{"compound": "MnWO₃F₂", "space_group": "Cmcm, orthorhombic", "method": "r²SCAN+U and HSE06", "static permittivity": 14.1}
{"compound": "WMoSiGe₃", "space_group": "Cm, monoclinic", "system": "uniaxial [100] strain of +1%", "method": "MACE-MPA-0 (machine-learned potential)", "lowest optical phonon at the zone centre (negative if imaginary) [cm⁻¹]": 121.1}
{"compound": "Sc₆RuGa₅ intermetallic", "space_group": "Cmmm, orthorhombic", "method": "DFT (r2SCAN)", "nearest neighbours (Sc–Ga) [Å]": 2.80, "nearest neighbours (Sc–Ru) [Å]": 2.82}
{"compound": "Pt₂Pd₈MgInGe₂", "space_group": "I4/mmm, tetragonal", "system": "(001) in-plane biaxial strain of +3.6%, no out-of-plane cell relaxation", "method": "DFT (r2SCAN)", "density of states within about 0.4 eV of the Fermi level [states/eV per atom]": 0.574, "energy relative to the unstrained cell [meV/atom]": 40.10, "mean in-plane stress, positive in tension [GPa]": 10.25}
{"compound": "LaScPt₂Zn intermetallic", "space_group": "I-4m2, tetragonal", "method": "DFT (r2SCAN)", "electrons per atom (filled shells, La 5d)": 2.2, "band centre from the Fermi level (filled shells, La 5d) [eV]": -2.76, "electrons per atom (filled shells, La 4f)": 0.2, "band centre from the Fermi level (filled shells, La 4f) [eV]": -2.39, "electrons per atom (filled shells, Sc 3d)": 1.9, "band centre from the Fermi level (filled shells, Sc 3d) [eV]": -2.60}
{"compound": "tetragonal Ba₂MgSi₂O₇", "system": "small hole polaron", "method": "DFT (r2SCAN)", "trapping energy [eV]": 0.83, "level above valence band [eV]": 2.04, "distortion energy [eV]": 1.21}
{"compound": "sodium cobalt palladium oxide Na₂CoPd₂O₆", "space_group": "C2/m, monoclinic", "method": "r²SCAN+U", "energy above hull [meV/atom]": 0.0, "density [g/cm³]": 5.32}
{"compound": "orthorhombic MnAl₆", "system": "isolated Au solute atom", "method": "DFT (r2SCAN)", "remark": "it replaces Al", "heat of solution at saturation [eV]": 1.03, "change of volume [Å³ per solute atom]": 4.9}
{"compound": "AgCu₃Al₂ intermetallic", "space_group": "P3m1, trigonal", "method": "hybrid DFT (HSE06)", "calculated band gap [eV]": 0.00}
{"compound": "Li2RaPbSe4", "space_group": "I-42m", "system": "on the lattice of Li2RaGeSe4", "method": "DFT (r2SCAN)", "mean distance to the nearest neighbour [Å]": 2.688, "mean distance from the Pb site to its 4 nearest neighbours [Å]": 2.606}
{"compound": "Be₂GeO₄", "space_group": "Cmc2₁, orthorhombic", "method": "DFT (r2SCAN)", "net moment [μB/atom]": 0.00}
{"compound": "zirconium iron silicide Zr₃Fe₂Si₃", "space_group": "Cmcm, orthorhombic", "method": "DFT (r2SCAN)", "log moment slope with log volume": 1.70, "hydrostatic bulk modulus [GPa]": 146}
{"compound": "thallium silver uranium selenide Tl₂Ag₂USe₄", "space_group": "C2/m, monoclinic", "method": "r²SCAN+rVV10", "distance to the next valence band of its spin [eV]": 0.13}
{"compound": "lanthanum magnesium zinc selenide La₂MgZnSe₅", "space_group": "Cmc2₁, orthorhombic", "method": "r²SCAN + spin-orbit coupling", "valence spin splitting [meV]": 0.00, "conduction spin splitting [meV]": 0.00}
{"compound": "Cr(NH₃)₄(OH)Cl₂·2H₂O", "space_group": "P-1, triclinic", "method": "r²SCAN+U+rVV10", "hole mass (at 3° from b) [m_e]": 10}
{"compound": "rubidium sodium plutonium sulfide RbNaPuS₃", "space_group": "P2₁/m, monoclinic", "method": "r²SCAN+rVV10", "site moments (Pu) [μB]": 3.98}
{"compound": "V₂RhIr₃ intermetallic", "space_group": "Cmmm, orthorhombic", "method": "r²SCAN + spin-orbit coupling", "spin magnetisation [T]": 0.12}
{"compound": "La4PdSe3", "space_group": "P2/c", "method": "r²SCAN+rVV10", "states at the Fermi level per eV per atom of its element (La 5d)": 0.76, "states at the Fermi level per eV per atom of its element (La 4f)": 0.092, "states at the Fermi level per eV per atom of its element (Pd 4d)": 0.082, "states at the Fermi level per eV per atom of its element (Se 4p)": 0.054}
{"compound": "C20H10CoN12", "space_group": "P-1", "method": "r²SCAN+rVV10", "energy above hull [meV/atom]": 325, "cohesive energy [eV/atom]": 5.39, "density [g/cm³]": 1.61}
{"compound": "Al₄Sn₂TeS", "space_group": "I-4, tetragonal", "method": "DFT (r2SCAN)", "lowest optical phonon at the zone centre (negative if imaginary) [cm⁻¹]": 69.92}
{"compound": "Ruddlesden–Popper Sr₃Ti₂O₇", "space_group": "I4/mmm, tetragonal", "system": "F incorporated on the O sublattice, Wyckoff position 4e at (0, 0, 0.31)", "method": "hybrid DFT (HSE06)", "transition level above valence band (+1/0) [eV]": 3.46, "transition level below conduction band (+1/0) [eV]": 0.00}
{"compound": "zinc indium sulfide ZnIn₂S₄", "space_group": "P6₃mc, hexagonal", "method": "r²SCAN+rVV10 and r²SCAN", "strongest infrared line [cm-1]": 234, "strongest infrared line's intensity [km/mol]": 633, "total infrared intensity [km/mol]": 2324, "highest polar longitudinal frequency [cm-1]": 384}
{"compound": "BaGeS₂", "space_group": "Pm, monoclinic", "method": "DFT (PBEsol)", "lowest optical phonon at the zone centre (negative if imaginary) [cm⁻¹]": 85.78}
{"compound": "titanium niobium nitride TiNb₃N₄", "space_group": "Pm-3m, cubic", "method": "DFT (r2SCAN)", "absorption of a small sphere in water (400 to 700 nm) [μm²/μm³]": 31, "absorption of a small sphere in water (700 to 1350 nm) [μm²/μm³]": 0.83}
{"compound": "silver gallium selenide Ag₉GaSe₆", "space_group": "P2₁3, cubic", "method": "DFT (r2SCAN)", "field gradient Vzz (Ga) [×10²¹ V/m²]": -1.72, "field gradient's asymmetry (Ga)": 0.00, "quadrupole coupling size (Ga) [MHz]": 7.11, "highest NQR line (Ga) [MHz]": 3.55}
{"compound": "MgNiCoF6", "space_group": "P-31c", "method": "r²SCAN+U and HSE06", "static permittivity": 5.4}
{"compound": "ScPSe₄", "space_group": "C2/m, monoclinic", "method": "r²SCAN+rVV10", "electron mass within layers [m_e]": 0.51, "electron density of states mass [m_e]": 0.96, "effective density of conduction states at 300 K [per cm³]": 2.4e+19, "distance to the next conduction band [eV]": 0.13, "hole mass [m_e]": 1.6, "hole mass within layers [m_e]": 1.3}
{"compound": "Ti₁₂Ga₃Al intermetallic", "space_group": "P4/mmm, tetragonal", "method": "DFT (r2SCAN)", "remark": "With all its spins parallel, the crystal lies 6.6 meV per spin above this order in r2SCAN, which is far less than in the model. So its spins don't follow the model, and none of these values can be relied on", "Curie Weiss temperature [K]": -138}
{"compound": "RbK2YbV2O8", "space_group": "P-3m1", "method": "DFT (r2SCAN)", "hole mass (in the ab plane) [m_e]": 12}
{"compound": "barium lanthanum silver sulfide BaLaAgS₃", "space_group": "Pnma, orthorhombic", "system": "temp. 300 K", "method": "r²SCAN+rVV10", "lattice thermal conductivity (a) [W/(m K)]": 1.2, "lattice thermal conductivity (b) [W/(m K)]": 2.6, "lattice thermal conductivity (c) [W/(m K)]": 1.2}
{"compound": "SrGeS₂", "space_group": "Pm, monoclinic", "method": "DFT (r2SCAN)", "hole mass (at 6° from a) [m_e]": 0.36, "hole mass (along b) [m_e]": 0.53, "hole mass (at 6° from the normal to the ab plane) [m_e]": 2.2}
{"compound": "potassium thorium antimonide K₂ThSb₂", "space_group": "P-3m1, trigonal", "method": "DFT (PBEsol)", "elastic constant C33 [GPa]": 16.67, "elastic constant C44 [GPa]": 13.83, "Poisson's ratio (Hill average)": 0.233, "longitudinal speed of sound in a polycrystal [km/s]": 2.657, "transverse speed of sound in a polycrystal [km/s]": 1.568, "elastic Debye temperature [K]": 155.3}